Calculated properties

Crystal & Space group & Functional & Result \\
\hline
O$_{10}$UV$_{3}$ & P$\bar{1}$, triclinic & r²SCAN+U & mean Bader charge (U) 3.07 e; mean Bader charge (V) 2.35 e; mean Bader charge (O) -1.01 e \\
Ni8Al2P & Immm & DFT-r2SCAN & mean Bader charge (Ni) -0.47 e; mean Bader charge (Al) 2.00 e; mean Bader charge (P) -0.27 e \\
CuIn$_{3}$Mg & P2$_{1}$/c, monoclinic & DFT-r2SCAN & mean Bader charge (Mg) 1.54 e; mean Bader charge (Cu) -0.75 e; mean Bader charge (In) -0.26 e \\
AlAu$_{4}$Mn & C2/m, monoclinic & DFT-r2SCAN & mean Bader charge (Mn) 1.06 e; mean Bader charge (Au) -0.75 e; mean Bader charge (Al) 1.94 e \\
K$_{2}$PaS$_{6}$U & P4/mmm, tetragonal & r²SCAN+rVV10 & mean Bader charge (K) 0.87 e; mean Bader charge (Pa) 2.34 e; mean Bader charge (U) 2.18 e; mean Bader charge (S) -1.04 e \\
BaCaF$_{6}$Ni & P$\bar{3}$1c, trigonal & r²SCAN+U & mean Bader charge (Ba) 1.76 e; mean Bader charge (Ca) 1.67 e; mean Bader charge (Ni) 1.48 e; mean Bader charge (F) -0.82 e \\
GeS & P6$_{3}$mc, hexagonal & r²SCAN+rVV10 & mean Bader charge (Ge) 0.81 e; mean Bader charge (S) -0.81 e \\
RhZr & Cmcm, orthorhombic & DFT-r2SCAN & mean Bader charge (Zr) 1.63 e; mean Bader charge (Rh) -1.63 e \\
Ca$_{5}$InPd$_{2}$ & I4/mcm, tetragonal & DFT-r2SCAN & mean Bader charge (Ca) 1.28 e; mean Bader charge (Pd) -1.86 e; mean Bader charge (In) -2.70 e \\
AgCaIn$_{6}$ & P4/mmm, tetragonal & DFT-r2SCAN & mean Bader charge (Ca) 1.43 e; mean Bader charge (Ag) -0.57 e; mean Bader charge (In) -0.14 e \\
B$_{4}$Ir$_{4}$Mg & P4$_{2}$/nmc, tetragonal & DFT-r2SCAN & mean Bader charge (Mg) 1.70 e; mean Bader charge (Ir) -0.56 e; mean Bader charge (B) 0.14 e \\